Computed values

Calculations on ordered Mg$_{0.5}$Zn$_{0.5}$S (Pmc2$_{1}$, No. 26) with ensemble Monte Carlo (on r2SCAN's valleys corrected by HSE06) yield a fall of the electrons' velocity between the field of its maximum and twice that field of 25 %, a maximum drift velocity of electrons of 1.89 10⁷ cm/s, a field at which electrons reach 90% of their maximum velocity of 87 kV/cm, an electron mobility along the field by Monte Carlo of 350 cm²/(V s), a field at the electrons' peak velocity of 110 kV/cm and a mean energy of electrons at 100 kV/cm of 0.231 eV.